We ran r2SCAN+rVV10 with HSE06 band edges on Pm3̄m ScRh₃(110) on top of P3̄m1 Cs₂PtC₂(101̄0) (remark: this method failed a lab check: a barrier's change between two metals on one substrate) and found that its n-type SBH is 0.38 eV and its p-type SBH is 1.14 eV.
When P6₃/mmc cadmium(101̄0) on top of I4̄2d cadmium tin phosphide (100) is calculated with r2SCAN+rVV10 with HSE06 band edges (remark: this method failed a lab check: a barrier's change between two metals on one substrate), the n-type SBH is 0.37 eV and the p-type SBH is 0.83 eV.
When an AuGa contact to gallium nitride (0001) is calculated with r2SCAN with HSE06 band edges (remark: this method failed its lab check), the n-type SBH is 1.14 eV and the p-type SBH is 2.01 eV.
We ran r2SCAN with HSE06 band edges on Sm on β-Ga2O3(100) (remark: this method failed its lab check; 4f levels left out) and found that its n-type SBH is 0.36 eV and its p-type SBH is 3.83 eV.
We ran r2SCAN+rVV10 with HSE06 band edges on the gold(111)–1L zirconium diselenide interface (remark: this method failed a lab check: a barrier's change between two contacts, against spectra) and found that its n-type SBH is 0.255 eV and its p-type SBH is 0.787 eV.
We ran r2SCAN with HSE06 band edges on NbRh3 on AlGaN2(000-1) (remark: this method failed its lab check) and found that its n-type SBH is 1.84 eV and its p-type SBH is 2.34 eV.
When a ScAu contact to 4H-SiC(0001̄) is calculated with r2SCAN with HSE06 band edges (remark: this method failed its lab check), the n-type SBH is 1.63 eV and the p-type SBH is 1.51 eV.
When Fd-3m ZrW2(100) on P42/nmc HfO2(100) is calculated with r2SCAN+rVV10 with HSE06 band edges (remark: this method failed a lab check: a barrier's change between two metals on one substrate), the n-type SBH is 1.98 eV and the p-type SBH is 4.32 eV.
We ran r2SCAN+rVV10 with HSE06 band edges on Im3̄m iron(110) on top of Aea2 Si₂CN₄(100) (remark: this method failed a lab check: a barrier's change between two metals on one substrate) and found that its n-type SBH is 3.11 eV and its p-type SBH is 2.66 eV.
When a NbIr₃ contact to zinc oxide (0001̄) is calculated with r2SCAN with HSE06 band edges (remark: this method failed its lab check), the n-type SBH is 0.88 eV and the p-type SBH is 1.61 eV.
We ran r2SCAN with HSE06 band edges on an Er₅Ga₃ contact to 4H-SiC(0001̄) (remark: this method failed its lab check; 4f levels left out) and found that its n-type SBH is 1.92 eV and its p-type SBH is 1.22 eV.
When I4/mmm Hf₃Te₂(001) on top of Pa3̄ iron disulfide (100) is calculated with r2SCAN+rVV10 with HSE06 band edges (remark: this method failed a lab check: a barrier's change between two metals on one substrate), the n-type SBH is 0.205 eV and the p-type SBH is 2.03 eV.